With r2SCAN+U, we obtain for KMn2O(HPO4)(PO4) [P21/m] a bulk over shear modulus of 2.40, a longitudinal sound speed of 6.27 km/s, a transverse sound speed of 3.24 km/s, a mean sound speed of 3.63 km/s, a Debye temperature of 470 K and a minimum lattice thermal conductivity of 1.3 W/(m K).

With r²SCAN, we obtain for Sr3Nb4O12 [Im-3] (remark: metallic, and in good metals electrons carry most of the heat) a bulk over shear modulus of 1.76, a longitudinal sound speed of 7.78 km/s, a transverse sound speed of 4.42 km/s, a mean sound speed of 4.92 km/s, a Debye temperature of 616 K and a minimum lattice thermal conductivity of 1.6 W/(m K).

With r²SCAN, we obtain for MgIr4Ga3 [R-3m] (remark: metallic, and in good metals electrons carry most of the heat) a bulk over shear modulus of 2.11, a longitudinal sound speed of 4.98 km/s, a transverse sound speed of 2.68 km/s, a mean sound speed of 2.99 km/s, a Debye temperature of 370 K and a minimum lattice thermal conductivity of 0.99 W/(m K).

Calculations on V2Mo2O11 [R-3m] with r2SCAN+rVV10 yield a bulk over shear modulus of 2.09, a longitudinal sound speed of 5.36 km/s, a transverse sound speed of 2.89 km/s, a mean sound speed of 3.23 km/s, a Debye temperature of 402 K and a minimum lattice thermal conductivity of 1.1 W/(m K).

With r²SCAN, we obtain for Rh2PdInB [P4/mmm] (remark: metallic, and in good metals electrons carry most of the heat) a bulk over shear modulus of 2.49, a longitudinal sound speed of 5.42 km/s, a transverse sound speed of 2.77 km/s, a mean sound speed of 3.10 km/s, a Debye temperature of 382 K and a minimum lattice thermal conductivity of 1.0 W/(m K).

Calculations on Ca2Ag5Zn5 [Pmmm] with r²SCAN (remark: metallic, and in good metals electrons carry most of the heat) yield a bulk over shear modulus of 2.52, a longitudinal sound speed of 4.08 km/s, a transverse sound speed of 2.08 km/s, a mean sound speed of 2.33 km/s, a Debye temperature of 261 K and a minimum lattice thermal conductivity of 0.65 W/(m K).

Calculations on Y2FeRuO7 [Imma] with r2SCAN+U yield a bulk over shear modulus of 1.96, a longitudinal sound speed of 7.49 km/s, a transverse sound speed of 4.13 km/s, a mean sound speed of 4.60 km/s, a Debye temperature of 601 K and a minimum lattice thermal conductivity of 1.7 W/(m K).

With r²SCAN, we obtain for BaZrZn4 [P6/mmm] (remark: metallic, and in good metals electrons carry most of the heat) a bulk over shear modulus of 2.05, a longitudinal sound speed of 4.04 km/s, a transverse sound speed of 2.19 km/s, a mean sound speed of 2.45 km/s, a Debye temperature of 259 K and a minimum lattice thermal conductivity of 0.59 W/(m K).

With r2SCAN+rVV10, we obtain for La6CSe3S2 [C2/m] (remark: metallic, and in good metals electrons carry most of the heat) a bulk over shear modulus of 1.83, a longitudinal sound speed of 4.79 km/s, a transverse sound speed of 2.70 km/s, a mean sound speed of 3.00 km/s, a Debye temperature of 301 K and a minimum lattice thermal conductivity of 0.65 W/(m K).

Calculations on Ag2MnP2S6 [C2/c] with r2SCAN+rVV10 yield a bulk over shear modulus of 2.37, a longitudinal sound speed of 4.14 km/s, a transverse sound speed of 2.15 km/s, a mean sound speed of 2.41 km/s, a Debye temperature of 262 K and a minimum lattice thermal conductivity of 0.63 W/(m K).

Calculations on TaNb14Ir [Cmmm] with r²SCAN (remark: metallic, and in good metals electrons carry most of the heat) yield a bulk over shear modulus of 6.39, a longitudinal sound speed of 4.80 km/s, a transverse sound speed of 1.73 km/s, a mean sound speed of 1.96 km/s, a Debye temperature of 224 K and a minimum lattice thermal conductivity of 0.68 W/(m K).

Calculations on V3Fe4 [R-3] with r²SCAN (remark: metallic, and in good metals electrons carry most of the heat) yield a bulk over shear modulus of 1.31, a longitudinal sound speed of 6.03 km/s, a transverse sound speed of 3.71 km/s, a mean sound speed of 4.09 km/s, a Debye temperature of 525 K and a minimum lattice thermal conductivity of 1.4 W/(m K).

With r²SCAN, we obtain for La2PdAuGe2 [P-6m2] (remark: metallic, and in good metals electrons carry most of the heat) a bulk over shear modulus of 2.44, a longitudinal sound speed of 4.04 km/s, a transverse sound speed of 2.08 km/s, a mean sound speed of 2.33 km/s, a Debye temperature of 241 K and a minimum lattice thermal conductivity of 0.55 W/(m K).

Calculations on Ta3Au2 [I4/mmm] with r²SCAN (remark: metallic, and in good metals electrons carry most of the heat) yield a bulk over shear modulus of 2.84, a longitudinal sound speed of 4.18 km/s, a transverse sound speed of 2.05 km/s, a mean sound speed of 2.30 km/s, a Debye temperature of 264 K and a minimum lattice thermal conductivity of 0.68 W/(m K).

With r²SCAN, we obtain for FePtP [P4/nmm] (remark: metallic, and in good metals electrons carry most of the heat) a bulk over shear modulus of 4.07, a longitudinal sound speed of 4.10 km/s, a transverse sound speed of 1.76 km/s, a mean sound speed of 1.99 km/s, a Debye temperature of 251 K and a minimum lattice thermal conductivity of 0.76 W/(m K).

With r²SCAN, we obtain for Mo2Ru5SiB2 [P4/mbm] (remark: metallic, and in good metals electrons carry most of the heat) a bulk over shear modulus of 1.73, a longitudinal sound speed of 7.40 km/s, a transverse sound speed of 4.23 km/s, a mean sound speed of 4.70 km/s, a Debye temperature of 609 K and a minimum lattice thermal conductivity of 1.7 W/(m K).